Computed values

Task: estimate the r2SCAN, against HSE06's band edges result for Mg in an interstitial position in BeCN2 (I-4m2, #119).
Answer: defect's donor level, below the conduction-band bottom 3.48 eV, defect's acceptor level, above the valence-band top 4.04 eV and defect's deepest level, from the nearer band edge 1.52 eV

Task: estimate the r²SCAN result for CrIr2Ag (C2/m, #12).
Answer: net magnetic moment 0.0 μB/atom

Q: What does r2SCAN+rVV10 give for RbCu2TaTe4 (Ama2, #40)?
A: The bulk modulus is 24 GPa.

Q: What does r2SCAN+rVV10 with HSE06 band edges give for interstitial Ac in actinium(III) chloride (P6_3/m, #176) (in the growth that favours it most)?
A: The formation energy with Fermi level in mid gap is -3.93 eV.

Task: estimate the r²SCAN result for ZrRh2Zn (Fm-3m).
Answer: plasma frequency 3.09 eV, rms Fermi velocity 5.48 ×10⁵ m/s and resistivity times mean free path 30.5 ×10⁻¹⁶ Ω m²

Task: estimate the r²SCAN result for CaIn2TiO6 (R3).
Answer: highest phonon frequency 675 cm-1, highest longitudinal phonon frequency at gamma 675 cm-1, mean phonon frequency 338 cm-1, Debye temperature of the mean phonon frequency 648 K, widest phonon gap 18 cm-1 and zero point energy 62.9 meV/atom

Task: estimate the r2SCAN+U result for Tl4MoF7 (C2/m, #12).
Answer: calculated band gap 2.9 eV

Task: estimate the r²SCAN result for Sr2Cu2HfS5 (C2/m).
Answer: bulk modulus 63 GPa

Task: estimate the r²SCAN result for Ni8Si2As (Immm, #71).
Answer: colour CIELAB (L*) 80, colour CIELAB (a*) 1, colour CIELAB (b*) 10 and colour CIELAB (C*) 10

Task: estimate the r2SCAN+rVV10 result for La3Si3Cl2 (C2/m, #12).
Answer: shear modulus 37.8 GPa, Young's modulus 95.3 GPa, Poisson ratio 0.26, density 4.70 g/cm³, hydrostatic bulk modulus 66.3 GPa and universal anisotropy index 0.30

Q: What does r²SCAN give for Mg6Rh2Ag (P-3m1, #164)?
A: The elastic constant (C11) is 141 GPa, the elastic constant (C12) is 58.6 GPa, the elastic constant (C13) is 38.2 GPa, the elastic constant (C33) is 144 GPa, the elastic constant (C44) is 22.1 GPa and the elastic constant (C14) is -20.9 GPa.

Task: estimate the HSE result for AgMgGaSe3 (Cm, #8).
Answer: electronic permittivity 5.86, refractive index 2.42, birefringence 0.030, reflectance below the gap 0.173 and electronic polarisability 22.2 Å³ per formula unit

Task: estimate the rVV10 result for C6H12N2S4 (P-1, #2).
Answer: volume 11 Å³/atom

Task: estimate the r²SCAN result for ScPd5Ag2 (I4/mmm, #139).
Answer: permittivity at 633 nm (ε1) -1.4 and permittivity at 633 nm (ε2) 24

Q: What does r²SCAN give for K2NiP2 (Cmcm)?
A: The mean electron effective mass is 1.50 m_e.

Task: estimate the r²SCAN result for Li6Sr3Nb2O11 (Pmma).
Answer: elastic constant (C44) 45.8 GPa, elastic constant (C55) 60.7 GPa and elastic constant (C66) 54.1 GPa

Task: estimate the r2SCAN with HSE06 band edges result for Al on Mg's site in Cu2MgSiTeSe3 (Cm).
Answer: transition level above valence band (+1/0) 1.51 eV and transition level below conduction band (+1/0) 0.27 eV

Task: estimate the r²SCAN result for YPd2Au6 (C2/m, #12).
Answer: unscreened plasma energy of free electrons 5.23 eV, least unscreened plasma energy over polarisations 4.53 eV, plasmonic quality −ε1/ε2 at 633 nm 0.29, sunlight absorbed by an opaque piece 37 %, daylight through a 10 nm film 30 % and width of hyperbolic range 0.00 eV

Task: estimate the r²SCAN result for Ba3Ga4O9 (P-1).
Answer: density 5.17 g/cm³, energy above competing phases -19 meV/atom and cohesive energy 5.22 eV/atom

Task: estimate the r2SCAN+rVV10 result for Y2GeCl8 (C2/m, #12).
Answer: hole density of states mass 4.8 m_e, effective density of valence states at 300 K 2.6e+20 per cm³ and distance to the next valence band 1.02 eV

Q: What does r²SCAN give for CaMg3Ga4 (P4/mmm, #123)?
A: The electrons per atom (filled shells, Ga 4s) is 1.6, the band centre from the Fermi level (filled shells, Ga 4s) is -5.92 eV, the electrons per atom (filled shells, Ga 4p) is 2.7 and the band centre from the Fermi level (filled shells, Ga 4p) is -2.63 eV.

Task: estimate the GGA-PBEsol result for Co incorporated on the Ni sublattice in ZrNi4In (F-43m, #216) (1 in 16).
Answer: density of states within about 0.4 eV of the Fermi level 0.856 states/eV per atom

Q: What does r²SCAN give for Ba3NiC4 (C2/m, #12)?
A: The resistivity times mean free path along worst axis is 44.4 ×10⁻¹⁶ Ω m².

Task: estimate the PET-OMat-S (machine-learned potential) result for SrFeCoSi2 (I-4m2, #119).
Answer: lowest optical phonon at the zone centre (negative if imaginary) 146.4 cm⁻¹

Task: estimate the r2SCAN+U result for KCr4O8 (I4/m, #87).
Answer: elastic constant (C11) 196 GPa, elastic constant (C12) 156 GPa, elastic constant (C13) 86.0 GPa, elastic constant (C33) 377 GPa, elastic constant (C44) 76.0 GPa and elastic constant (C66) 44.2 GPa

Q: What does r²SCAN give for Sc3RhGa12 (P4/mmm, #123)?
A: The calculated band gap is 0.0 eV.

Q: What does r2SCAN + spin-orbit coupling give for negative charge carriers (e⁻) in Y2VO4(PO4) (I-4m2, #119)?
A: The Seebeck coefficient at 600 K (doping 1e+18 per cm³) is -668 μV/K, the Seebeck coefficient at 600 K (doping 1e+19 per cm³) is -470 μV/K, the Seebeck coefficient at 600 K (doping 1e+20 per cm³) is -276 μV/K and the Seebeck coefficient at 600 K (doping 1e+21 per cm³) is -105 μV/K.

Q: What does r²SCAN give for Zr4VRu5 (P4/mmm, #123)?
A: The electrons per atom (filled shells, Zr 4d) is 2.9, the band centre from the Fermi level (filled shells, Zr 4d) is -2.99 eV, the electrons per atom (filled shells, V 3d) is 3.7, the band centre from the Fermi level (filled shells, V 3d) is -2.38 eV, the electrons per atom (filled shells, Ru 4d) is 7.4 and the band centre from the Fermi level (filled shells, Ru 4d) is -2.86 eV.

Q: What does r2SCAN+rVV10 give for a self-localized electron in Mo2SeS3 (P3m1, #156) (remark: no self-trapped carrier was found)?
A: The trapping energy is 0.00 eV.

Task: estimate the HSE06 + spin-orbit coupling result for the InP0.875As0.125/In0.6875Al0.3125As0.75P0.25 heterojunction grown on InP(001).
Answer: electron barrier from the first layer into the second 0.135 eV, hole barrier from the first layer into the second -0.134 eV, calculated first layer's gap 1.234 eV and calculated second layer's gap 1.236 eV

Task: estimate the r2SCAN+rVV10 result for perovskite SrBiO3 (010) with a cubic PtP2 (110) overlayer.
Answer: work of separation 2.43 J/m², shortest distance across 1.53 Å and interface dipole 0.665 eV

Q: What does r2SCAN+rVV10 shifted to the HSE06 gap give for C9H14ClNO4S2 (P-1, #2)?
A: The refractive index at 589 nm (at 57° from c) is 1.62, the refractive index at 589 nm (at 33° from b) is 1.80 and the refractive index at 589 nm (at 38° from c) is 1.86.